First-principles data

Task: estimate the HSE06 result for a neutral S vacancy (next to 4 Cd) in Cd7ZnS2Se6 (space group Pm) (32-atom cell).
Answer: mean outward shift of the defect site's first shell of neighbours -0.206 Å and largest shift of a host atom 0.749 Å

Task: estimate the r2SCAN result for a neutral Cd-on-Zn antisite (site 1 of 2) in MgCdZn2Te4 (space group I-4) (40-atom cell).
Answer: mean outward shift of the defect site's first shell of neighbours 0.154 Å and largest shift of a host atom 0.155 Å

Q: What does r2SCAN give for a neutral vacancy on the Sc sublattice (V_Sc) in YScSn (space group P4/nmm) (supercell size: 24 atoms)?
A: The mean outward shift of the defect site's first shell of neighbours is -0.099 Å and the largest shift of a host atom is 0.253 Å.

Q: What does r2SCAN give for a neutral vacancy on the Hf sublattice (V_Hf) (14-fold site) in Hf3Rh4In (space group R-3m) (supercell size: 32 atoms)?
A: The mean outward shift of the defect site's first shell of neighbours is 0.001 Å and the largest shift of a host atom is 0.165 Å.